Calculated properties

Compound  Symmetry  Case  Method  Remark  Result  lab value
lanthanum vanadite  Imma  -  vdW-DF-C09  -  density of states within about 0.2 eV of the Fermi energy 0.746 states/eV per atom; maximum local spin moment 1.192 μ_B  LaVO3 (distorted perovskite): ordered moment = 1.3 μB (for V, 4.2 K, neutron diffraction)
intermetallic Zr5Al  Cmmm  -  LDA (VWN)  doubtful: the average over energy may be far from the value at the Fermi level itself, and can even change the other way  density of states within about 0.2 eV of the Fermi energy 1.135 states/eV per atom  -
tin lead silicide (Sn2PbSi)  I-42d  uniaxial strain ε = +2% along [110]  DFT (PBEsol)  -  density of states within about 0.2 eV of the Fermi energy 0.090 states/eV per atom; energy difference ΔE with respect to the unstrained lattice 2.384 meV atom⁻¹; σ (uniaxial, tension positive) 1.187 GPa  -
Ag3BiS4  C2/m  on the lattice of Ag3BiSe4  DFT-LDA  -  density of states within about 0.2 eV of the Fermi energy 0.371 states/eV per atom  -
intermetallic Nb2RuCo3  R-3m  under biaxial strain of +3% in the (0001) plane, other dimensions fixed  r2SCAN meta-GGA  -  density of states within about 0.2 eV of the Fermi energy 1.552 states/eV per atom; mean biaxial stress (tension positive) 15.13 GPa  -
intermetallic PaRu2In  Fm-3m  (001) plane strained biaxially by +1.6%  r2SCAN meta-GGA  doubtful: the average over energy may be far from the value at the Fermi level itself, and can even change the other way  density of states within about 0.2 eV of the Fermi energy 0.767 states/eV per atom; mean Fermi speed 1.653 10⁵ m/s  -
MgHg2SSe2  P3m1  -  DFT (PBEsol)  -  density of states within about 0.2 eV of the Fermi energy 0.407 states/eV per atom  -
Cs2PdAuO4  Amm2  (010) surface, 13.0 Å film  BEEF-vdW  -  density of states within about 0.2 eV of the Fermi energy 0.750 states/eV per atom  -
potassium zinc cobalt hydride (K2ZnCoH6)  P-3m1  -  HSE06 hybrid DFT  -  density of states within about 0.2 eV of the Fermi energy 0.106 states/eV per atom; spin polarization P close to the Fermi level 100 %; maximum local spin moment 0.898 μ_B  -
intermetallic RhPtCuAl3  Pmm2  cell parameters taken from NiPtCuAl3  WC  -  density of states within about 0.2 eV of the Fermi energy 0.512 states/eV per atom  -
HfSnS2Se2  Cm  uniaxial strain ε = -4.5% along [001]  GAM  -  density of states within about 0.2 eV of the Fermi energy 0.078 states/eV per atom  -
ordered Hf3Ga0.5Al0.5  P-6m2  -  r2SCAN meta-GGA  -  density of states within about 0.2 eV of the Fermi energy 0.720 states/eV per atom  -